DFT results

crystal, space group, system, method, result, experiment
hexagonal WB4 (tungsten tetraboride), "P6_3/mmc, no. 194", -, GGA-PBEsol, wavenumber of the lowest-lying optical phonon at the Brillouin zone centre (negative if imaginary) 94.51 cm-1; αV/3 (300 K) 4.008 ppm/°C; Grüneisen γ(300 K) 1.242; Cp(300 K) 71.90 J/(mol K); entropy at 298.15 K 54.40 J/(mol K), -
hexagonal AgCu2Pt, "P-6m2, no. 187", -, r²SCAN, wavenumber of the lowest-lying optical phonon at the Brillouin zone centre (negative if imaginary) 51.74 cm-1; αV/3 (300 K) 14.62 ppm/°C; linear thermal expansivity normal to the c-axis at 300 K 13.36 ppm/°C; linear thermal expansivity along c at 300 K 17.13 ppm/°C; Grüneisen γ(300 K) 2.511; Cp(300 K) 100.20 J/(mol K), -
cubic Hf3MgN4, "Pm-3m, no. 221", -, PET-OMAD-S (machine-learned potential), wavenumber of the lowest-lying optical phonon at the Brillouin zone centre (negative if imaginary) 144.8 cm-1; αV/3 (300 K) 7.171 ppm/°C; Grüneisen γ(300 K) 1.666; Cp(300 K) 154.00 J/(mol K); entropy at 298.15 K 151.12 J/(mol K), -
beta-beryllium oxide (BeO), -, -, GGA-PBEsol, wavenumber of the lowest-lying optical phonon at the Brillouin zone centre (negative if imaginary) 180.9 cm-1; direction-averaged optical dielectric constant 3.045; αV/3 (300 K) 4.294 ppm/°C; Grüneisen γ(300 K) 0.860; Cp(300 K) 26.28 J/(mol K); entropy at 298.15 K 14.840 J/(mol K), "BeO (P63mc): electronic permittivity 2.95 (square of refractive index), linear thermal expansion coefficient 9 10⁻⁶/K (mean value), standard entropy 14.14 J/(mol K) (298.15 K); BeO (bromellite, P63mc): Grüneisen parameter 1.27 (298 K); BeO (wurtzite, P63mc): heat capacity 26.16 J/(mol K) (ceramic)"
tetragonal C5GeSi4, "I-4m2, no. 119", -, r²SCAN, wavenumber of the lowest-lying optical phonon at the Brillouin zone centre (negative if imaginary) 186.1 cm-1; αV/3 (300 K) 2.434 ppm/°C; Grüneisen γ(300 K) 0.734; Cp(300 K) 140.0 J/(mol K); entropy at 298.15 K 98.16 J/(mol K), -
cubic HfS2 (hafnium disulfide), "Fd-3m, no. 227", -, r²SCAN, wavenumber of the lowest-lying optical phonon at the Brillouin zone centre (negative if imaginary) 52.47 cm-1; αV/3 (300 K) 8.896 ppm/°C; Grüneisen γ(300 K) 0.810; Cp(300 K) 68.13 J/(mol K); entropy at 298.15 K 88.92 J/(mol K), -
trigonal AsBiCaMg2, "P3m1, no. 156", -, GGA-PBEsol, wavenumber of the lowest-lying optical phonon at the Brillouin zone centre (negative if imaginary) 82.77 cm-1; αV/3 (300 K) 15.01 ppm/°C; linear thermal expansivity normal to the c-axis at 300 K 13.52 ppm/°C; linear thermal expansivity along c at 300 K 17.98 ppm/°C; Grüneisen γ(300 K) 1.332; Cp(300 K) 120.10 J/(mol K), -
orthorhombic Al3AsInP3, "Pmm2, no. 25", -, r²SCAN, wavenumber of the lowest-lying optical phonon at the Brillouin zone centre (negative if imaginary) 76.25 cm-1; αV/3 (300 K) 3.839 ppm/°C; Grüneisen γ(300 K) 0.589; Cp(300 K) 171.44 J/(mol K); entropy at 298.15 K 196.88 J/(mol K), -
trigonal AgScSe2, "P-3m1, no. 164", -, PET-OMAD-S (machine-learned potential), wavenumber of the lowest-lying optical phonon at the Brillouin zone centre (negative if imaginary) 62.10 cm-1; αV/3 (300 K) 22.06 ppm/°C; linear thermal expansivity normal to the c-axis at 300 K 19.75 ppm/°C; linear thermal expansivity along c at 300 K 26.68 ppm/°C; Grüneisen γ(300 K) 2.456; Cp(300 K) 100.64 J/(mol K), -
MgZn2O3, P-3m1, -, GGA-PBEsol, wavenumber of the lowest-lying optical phonon at the Brillouin zone centre (negative if imaginary) 119.7 cm-1; αV/3 (300 K) 12.51 ppm/°C; linear thermal expansivity normal to the c-axis at 300 K 12.19 ppm/°C; linear thermal expansivity along c at 300 K 13.15 ppm/°C; Grüneisen γ(300 K) 1.878; Cp(300 K) 126.12 J/(mol K), -
tetragonal MoRu6Ti, "P4/mmm, no. 123", -, GGA-PBEsol, wavenumber of the lowest-lying optical phonon at the Brillouin zone centre (negative if imaginary) 126.8 cm-1; αV/3 (300 K) 8.111 ppm/°C; Grüneisen γ(300 K) 2.469; Cp(300 K) 199.04 J/(mol K); entropy at 298.15 K 265.44 J/(mol K), -
fluorite-type lead(II) fluoride (PbF2), -, -, PET-OMAD-S (machine-learned potential), wavenumber of the lowest-lying optical phonon at the Brillouin zone centre (negative if imaginary) 104.9 cm-1; αV/3 (300 K) 34.88 ppm/°C; Grüneisen γ(300 K) 3.152; Cp(300 K) 78.24 J/(mol K); entropy at 298.15 K 114.69 J/(mol K), "linear thermal expansion coefficient 29 10⁻⁶/K (β, 300 K), Grüneisen parameter 2.08 (fluorite, thermal expansion data), heat capacity 73.8 J/(mol K) (cubic, 282 K), standard entropy 27.35 cal/(mol K) (β, 298 K)"
chalcopyrite CuGaSe2, I-42d, at 2 GPa, PET-OMAD-S (machine-learned potential), wavenumber of the lowest-lying optical phonon at the Brillouin zone centre (negative if imaginary) 55.92 cm-1; αV/3 (300 K) 6.465 ppm/°C; Grüneisen γ(300 K) 0.799; Cp(300 K) 94.56 J/(mol K); entropy at 298.15 K 145.36 J/(mol K), "CuGaSe2 (chalcopyrite, I-42d) at ambient pressure: linear thermal expansion coefficient 5.2 10⁻⁶/K (along c, 300 to 670 K)"
cubic MoRuV2, "Fm-3m, no. 225", -, PET-OMAD-S (machine-learned potential), wavenumber of the lowest-lying optical phonon at the Brillouin zone centre (negative if imaginary) 209.4 cm-1; αV/3 (300 K) 6.361 ppm/°C; Grüneisen γ(300 K) 1.631; Cp(300 K) 91.88 J/(mol K); entropy at 298.15 K 104.36 J/(mol K), -
orthorhombic CHf2N3Ti2, "Pmmm, no. 47", -, PET-OMAD-S (machine-learned potential), wavenumber of the lowest-lying optical phonon at the Brillouin zone centre (negative if imaginary) 127.7 cm-1; αV/3 (300 K) 6.501 ppm/°C; Grüneisen γ(300 K) 1.759; Cp(300 K) 150.96 J/(mol K); entropy at 298.15 K 141.60 J/(mol K), -
tetragonal Cd4MgSe5, "I-4m2, no. 119", -, PET-OMAD-S (machine-learned potential), wavenumber of the lowest-lying optical phonon at the Brillouin zone centre (negative if imaginary) 33.00 cm-1; αV/3 (300 K) 2.719 ppm/°C; Grüneisen γ(300 K) 0.283; Cp(300 K) 239.0 J/(mol K); entropy at 298.15 K 424.5 J/(mol K), -